3R-molybdenum diselenide (space group R3m), +1.5% uniaxial strain along [1-100], other dimensions held by r2SCAN+D3(BJ) → lowest optical phonon frequency at Γ (imaginary shown as negative) 169.1 cm^-1
nitrogen (space group C2221), at 0.5 GPa by PET-OMAD-S+D3(BJ) (machine-learned potential) (remark: doubtful: it relaxed to a cell whose proportions differ from the given one's by over 8%) → average volume per atom 19.6 Å³/atom
Cl9Cr2Cs3Li (space group C2/m) by r2SCAN+U+rVV10 → effective DOS Nv (T = 300 K) 1.8e+20 cm^-3, energy offset ΔE to the next same-spin valence band 1.41 eV, energy distance to the opposite-spin VBM 1.76 eV
Ba2OSe (space group Cmc21) by r2SCAN+rVV10 → band gap pressure coefficient -7.8 meV/GPa, calculated ∂Eg/∂(ln V) 0.30 eV, hydrostatic bulk modulus 38.3 GPa
AgBaNdSeTe2 (space group Cmcm) by r2SCAN+rVV10 → nearest-neighbour Ag–Se distance 2.71 angstrom, nearest-neighbour Ag–Te distance 2.79 angstrom, nearest-neighbour Nd–Se distance 2.99 angstrom, nearest-neighbour Ba–Se distance 3.29 angstrom
magnesium arsenate (space group P21/c) by r²SCAN → one-dimensional r.m.s. amplitude of vibration of magnesium atoms at 0 K 0.052 angstrom, one-dimensional r.m.s. amplitude of vibration of arsenic atoms at 0 K 0.035 angstrom, one-dimensional r.m.s. amplitude of vibration of oxygen atoms at 0 K 0.058 angstrom
Ba3O9PuU2 (space group Cm) by r2SCAN+U → net spin moment 0.53 Bohr magnetons per atom
CdBeSe2 (space group Pna21), Se on Cd's site by DD-RSH-CAM (remark: further charges may be stable) → (2+/+) defect level above the top of the valence band 0.28 eV, (2+/+) defect level below the bottom of the conduction band 3.03 eV, (+/0) defect level above the top of the valence band 0.82 eV, (+/0) defect level below the bottom of the conduction band 2.49 eV, (0/2−) defect level above the top of the valence band 2.08 eV, (0/2−) defect level below the bottom of the conduction band 1.23 eV
Cu2InAlSe3S (space group P1), (010) surface, ending in Se over In, from the bulk band edges by r²SCAN → surface electron affinity χ 4.42 eV
As3IO9Sr2 (space group P-3) by r2SCAN+rVV10 → crystal density 4.71 g/cm3, E_compound − E_competing phases 13 meV atom⁻¹, atomisation energy per atom 4.66 eV atom⁻¹
Au3Cu2Ga (space group Cmmm) by r²SCAN → ε″ (interband, 3 eV) 9.0, ε″ (interband, 5 eV) 5.4
AgPrSb2 (space group P4/nmm) by r²SCAN → energy below which phonons contribute half of the electrical resistivity at 77 K 11 meV
Ba3Mg2Sb4 (space group C2/m), at 300 K by r2SCAN+rVV10 (remark: metallic, and in good metals electrons carry most of the heat; the lattice part leaves out scattering by electrons, so may be too high) → phononic part of the thermal conductivity 2.1 W/m-K, lattice thermal conductivity without isotope scattering 2.1 W/m-K, lattice thermal conductivity κL for 100 nm grains 1.6 W/m-K, phonon thermal diffusivity 1.8 mm²/s, isochoric volumetric heat capacity 1.14 MJ/(m³ K), heat-capacity-weighted anharmonic phonon linewidth as a percentage of frequency 1.3
hcp ruthenium (space group P63/mmc), dilute Ga dopant by r²SCAN (remark: it replaces Ru) → enthalpy of dissolution of the solute from its elemental form -0.05 eV, solution energy at the solubility limit 0.61 eV, volume change ΔV 0.9 Å³ per solute atom, maximum binding energy between the solute and a neighbouring vacancy 0.33 eV
Pr10C4Br15 (space group P-1) by r2SCAN+rVV10 → stiffness matrix element C11 66.5 GPa, stiffness matrix element C12 14.2 GPa, stiffness matrix element C13 10.0 GPa, stiffness matrix element C22 46.1 GPa, stiffness matrix element C23 26.2 GPa, stiffness matrix element C33 46.7 GPa
Ga3IrSr (space group I4mm), iridium-193 Mössbauer spectra by r²SCAN → δIS (Ir, rel. to Ir metal) 0.60 mm/s, QS(Ir) 0.00 mm/s
AgBiP2Se6 (space group R-3) by r2SCAN and r2SCAN+rVV10 → high-frequency dielectric constant 9.01, ionic dielectric constant ε_ion 10.1, refractive index (RI) 3.00, double refraction 0.703, R (below Eg) 0.250, αel 44.6 Å³ per formula unit
Au5BiSr6 (space group Cmmm) by r²SCAN → lightness (L*) 77, CIELAB a* -1, b* (CIELAB color) 15, CIELAB chroma C* 15
SnIrS4 (space group C2/m) by r2SCAN+rVV10 → Ir magnetic moment 0.09 Bohr magnetons
GaNV3 (space group Cmcm) by r²SCAN → shear modulus of elasticity 95 GPa, modulus of elasticity in tension 236 GPa
LaAu3(CN)6·3H2O (space group P63/mcm) by r2SCAN+rVV10 → La c-axis RMS displacement at 298 K 0.079 angstrom, √⟨u_⊥c²⟩ of La at 298 K 0.108 angstrom, Au c-axis RMS displacement at 298 K 0.106 angstrom, √⟨u_⊥c²⟩ of Au at 298 K 0.146 angstrom, C c-axis RMS displacement at 298 K 0.110 angstrom, √⟨u_⊥c²⟩ of C at 298 K 0.149 angstrom
HI2Rb (space group I4/mcm) by MACE-MPA-0 (machine-learned potential) → stiffness matrix element C44 3.89 GPa, isotropic Poisson ratio (VRH) 0.266, polycrystalline longitudinal sound velocity 2.163 km s⁻¹, aggregate shear-wave velocity VS 1.221 km s⁻¹, Debye temperature derived from elastic moduli 118.7 K
chalcopyrite As2BeSn by r²SCAN → largest component of the Pockels tensor 1.37 pm/V, largest product of the cubed refractive index and the Pockels coefficient 54.9 pm/V, maximum electro-optic figure of merit n³r/ε (ε along the field) 4.17 pm/V
ZnMoF6 (space group R-3) by r2SCAN+U → net spin moment 0.25 Bohr magnetons per atom